Calculated properties

- CuZn2AlS4 (I-42m, no. 121), v_Al: HSE06 transition level above valence band (0/-1) 1.21 eV, transition level below conduction band (0/-1) 1.88 eV, transition level above valence band (-1/-2) 1.26 eV, transition level below conduction band (-1/-2) 1.82 eV, transition level above valence band (-2/-3) 1.76 eV, transition level below conduction band (-2/-3) 1.32 eV
- FeRh2Ir5 (I4/mmm, no. 139): r2SCAN log moment slope with log volume 0.83, hydrostatic bulk modulus 317 GPa
- SrNi2Fe(PO4)3 (Imma): r2SCAN+U highest phonon frequency 1178 cm-1, highest longitudinal phonon frequency at gamma 1172 cm-1, mean phonon frequency 472 cm-1, Debye temperature of the mean phonon frequency 905 K, widest phonon gap 196 cm-1, zero point energy 87.8 meV/atom
- 3R-AgGaO2: HSE06 theoretical band gap 2.0 eV [lab value: band gap 2.38 eV (α, delafossite)]